Simulation summary

SnGeO2 (Cm) by rev-vdW-DF2 -> volume of the unit cell (16 atoms) 265.9 Å³
ZrRhGa5 (P4/mmm) by DFT-r2SCAN -> volume of the unit cell 117.7 Å³, number of formula units Z 1, volume per atom 16.82 Å³
LuInSe2 (R-3m) by DFT-PBEsol -> volume of the unit cell (hexagonal axes, Z = 3) 314.9 Å³, volume per atom 26.24 Å³
HfAl4C4 (P-3m1) by DFT-HSE06 -> volume of the unit cell (Z = 1) 104.9 Å³
Ga2SnGeS6 (Fdd2) by rev-vdW-DF2 -> volume of the unit cell 3813 Å³, number of formula units Z 16
GaAlSb2 (P2/m) by DFT-r2SCAN -> volume of the unit cell (8 atoms) 237.1 Å³
CSiTaZr (R3m, rhombohedral) by DFT-r2SCAN -> volume of the unit cell (hexagonal axes) 180.2 Å³, number of atoms in the cell 12
rock-salt TaC (Fm-3m) by DFT-PBEsol -> volume of the unit cell 87.77 Å³, number of formula units Z 4, volume per atom 10.97 Å³
FeIn4 (Im-3m, cubic) by DFT-PBEsol -> volume of the unit cell (10 atoms) 219.1 Å³
Zr2GaN (P63/mmc) by DFT-PBEsol -> volume of the unit cell 126.0 Å³, number of formula units Z 2, volume per atom 15.75 Å³
AgIn2GaF6 (P-3m1) by DFT-PBEsol -> volume of the unit cell (10 atoms) 185.3 Å³
AgPdSi2Sr (I-4m2, tetragonal) by DFT-HSE06 -> volume of the unit cell (Z = 2) 192.6 Å³, volume per atom 19.26 Å³
CdMnTe2 (P-3m1, trigonal) by DFT (LDA) -> volume of the unit cell 95.52 Å³, number of atoms in the cell 4
CuGaLi (P63/mmc, hexagonal) by DFT-PBEsol -> volume of the unit cell 79.86 Å³, number of formula units Z 2
MgN4SiY2 (I-42m, tetragonal) by DFT-r2SCAN -> volume of the unit cell 229.3 Å³, number of atoms in the cell 16
CuSn3Ti5 (P63/mcm, hexagonal) by r2SCAN+rVV10 -> volume of the unit cell 317.9 Å³, number of formula units Z 2